Cd3GeO5 (space group P4/nmm) by r²SCAN -> nearest-neighbour Ge–O distance 1.75 Å, nearest-neighbour Cd–O distance 2.13 Å